First-principles data

compound  space group  case  method  remark  result
BaTi2O4  Cm, No. 8  -  r2SCAN+U  the magnetic order is undecided  largest atomic magnetic moment 0.55 μB; μ_0M_s 0.02 T; unsigned degree of spin polarisation at E_F 2 %
Ta2RuCo  P4/mmm, No. 123  -  WC  -  net spin moment 0.00 μ_B/atom
Ga4AlAs2Sb3  Imm2, No. 44  -  PBEsol  -  average volume per atom 26.2 Å³/atom
MgSiP2  Pna21  -  r²SCAN  -  a-axis hole effective mass 0.30 m0; m*_h,b 1.2 m0; hole mass parallel to the c-axis 2.0 m0
AlGeTe3  P-31m, No. 162  -  HSE06 with spin–orbit coupling  -  intrinsic S_aa(900 K) -106 μV/K; thermoelectric power of the undoped crystal parallel to the c axis at 900 K -332 μV/K
Zr3Sn4Sb2  C2, No. 5  Sn-119 Moessbauer spectrometry  r²SCAN  -  average isomer shift relative to CaSnO3 or SnO2 2.06 mm/s
Sr5Ta4O15  P-3m1, No. 164  conduction electrons  r2SCAN with spin–orbit coupling  -  (PF/τ)_max (300 K, abs(S) ≥ 100 μV/K) 4.3 ×10¹⁰ W/(m K² s)
TlTmTe2  R-3m, No. 166  -  r2SCAN+rVV10  -  Tm–Te nearest-neighbor distance 3.04 Å; Tl–Te nearest-neighbor distance 3.43 Å